Computed values

## MgCu2ZnO4 (space group C2)
r²SCAN-L results
remark: doubtful: it includes the strain energy of another functional's geometry
energy relative to the Pmm2 ordering with 100% unlike pairs: 10.55 meV/atom